Calculated properties

At the r2SCAN level, Sc₃RuZn₂ intermetallic (Cmmm, no. 65) shows a theoretical E_gap of 0.00 eV.
At the r2SCAN+U level, WO₅P (P2₁2₁2₁, no. 19) shows a shear modulus μ of 56.1 GPa, an E-modulus of 130 GPa, a Poisson's ratio σ of 0.16, a mass density of 5.05 g cm⁻³, a B of 63.6 GPa and a universal anisotropy index (5G_V/GR + KV/KR − 6) of 0.23.
According to r2SCAN, NbPd₆Al intermetallic (P4/mmm, no. 123) has a Nb 4d electron count per atom (filled states) of 3.9, an occupied Nb 4d band center relative to the Fermi level of -3.61 eV, a Pd 4d electron count per atom (filled states) of 9.3, an occupied Pd 4d band center relative to the Fermi level of -3.54 eV, an Al 3p electron count per atom (filled states) of 2.0 and an occupied Al 3p band center relative to the Fermi level of -4.26 eV.
According to r2SCAN, Mo and P on each other's sites in MoP (P-6m2) (charge: 0) has a total energy change on exchanging the positions of two nearby atoms of 5.81 eV.
According to r2SCAN+rVV10, the potassium actinium gold arsenide KAcAu₂As₂ (P3̄m1, no. 164) has a volume per atom of 26.0 Å3/atom.
At the r2SCAN shifted to the HSE06 gap level, the sodium copper neptunium selenide Na₂Cu₂NpSe₄ (C2/m, no. 12) shows a n∞ of 2.68, a high-frequency dielectric constant of 7.19, an index of refraction at 589 nm of 3.18, a Δn(λ → ∞) of 0.391, a birefringence Δn at 589 nm of 0.912 and an optical absorption edge at 1 μm⁻¹ (direct transitions only) of 1.34 eV.
At the r2SCAN-L level, delta-Al₃Pd₂ (P3̄m1, no. 164) shows a density of states within about 0.2 eV of the Fermi energy of 0.232 states/eV per atom.
At the r2SCAN level, zircon-type thorium silicate shows a VB1–VB2 splitting of 0.00 eV.